Calculated properties

[GGA-PBEsol] Co5Cu7 (Cmmm, no. 65): volume of the unit cell = 262.2 Å³, number of formula units Z = 2, volume per atom = 10.93 Å³
[GGA-PBE] Ba2O6RuTi (P4/mmm, no. 123): unit cell volume = 130.6 Å³, number of formula units Z = 1
[PET-MAD-S 1.6+D3(BJ) (machine-learned potential)] rock salt SeSr (Fm-3m, no. 225): cell volume (8 atoms) = 242.1 Å³
[GGA-PBEsol] wurtzite CdTe: unit cell volume (Z = 2) = 136.9 Å³
[SevenNet-l3i5 (machine-learned potential)] AlBa3FO4 (I4/mcm, no. 140): unit cell volume = 625.7 Å³, number of formula units Z = 4
[HSE] BiEr2Se (R-3m, no. 166): volume of the unit cell (hexagonal axes) = 321.8 Å³, number of formula units Z = 3
[SevenNet-0 (machine-learned potential)] Au8V (I4/mmm, no. 139) (remark: not the ground state): conventional cell volume (Z = 2) = 317.2 Å³, volume per atom = 17.62 Å³
[GGA-PBEsol] ZnGa2SeTe3 (P1): unit cell volume (7 atoms) = 196.8 Å³
[r²SCAN] ZrV2Se4 (C2/m): unit-cell volume (Z = 2) = 300.7 Å³
[r²SCAN] Rb3W2Mo4As6 (I4/mmm): cell volume (Z = 2) = 696.9 Å³
[GGA-PBEsol] Pb2Sb2O7 (Ima2): cell volume V = 620.8 Å³, number of atoms in the cell = 44
[SOGGA] F6Tl2Zr (P-3m1, no. 164): volume of the unit cell = 152.9 Å³, number of formula units Z = 1
[r²SCAN] Mg3O4Zn (R-3m, no. 166): conventional cell volume (hexagonal axes) = 225.6 Å³, number of formula units Z = 3
[r²SCAN] K3Se4V (I-42m, no. 121): cell volume (16 atoms) = 636.0 Å³, volume per atom = 39.75 Å³
[r²SCAN+rVV10] CrCs2I4 (P21/m, no. 11): volume of the conventional unit cell = 645.7 Å³, number of atoms in the cell = 14
[r²SCAN] chalcopyrite AgInTe2: unit cell volume (16 atoms) = 545.1 Å³
[PET-MAD-S 1.6 (machine-learned potential)] ordered In1.5Al0.5NSb (Cmm2, no. 35): unit cell volume (16 atoms) = 352.0 Å³, volume per atom = 22.00 Å³
[HSEsol] F6GdK3 (P21/c, no. 14): cell volume V (20 atoms) = 372.0 Å³, volume per atom = 18.60 Å³
[SevenNet-l3i5 (machine-learned potential)] TiTe3 (P4/mmm): unit cell volume (Z = 1) = 109.5 Å³, volume per atom = 27.36 Å³
[r²SCAN] Be3LiMgNi (R3m, no. 160): unit cell volume (hexagonal axes) = 200.2 Å³, number of formula units Z = 3, volume per atom = 11.12 Å³
[r²SCAN] CdCu2O3 (Pmmn, no. 59): volume of the conventional unit cell (Z = 2) = 141.5 Å³, volume per atom = 11.79 Å³
[GGA-PBEsol] Ag2AlCuSc4 (R-3m, no. 166): conventional cell volume (hexagonal axes) = 447.6 Å³, number of atoms in the cell = 24, volume per atom = 18.65 Å³
[HSE] HAlO2 (R3m): unit cell volume (hexagonal axes, 12 atoms) = 94.26 Å³
[r²SCAN+rVV10] Ba2BiSbAs (Imm2): unit cell volume (10 atoms) = 340.5 Å³, volume per atom = 34.05 Å³